First-principles data

Q: What does HSE06 with spin–orbit coupling give for holes in karrooite (MgTi2O5) (Cmcm)?
A: The highest power factor over relaxation time (300 K) is 24 ×10¹⁰ W/(m K² s), the highest power factor over relaxation time (600 K) is 45 ×10¹⁰ W/(m K² s) and the highest power factor over relaxation time (900 K) is 53 ×10¹⁰ W/(m K² s).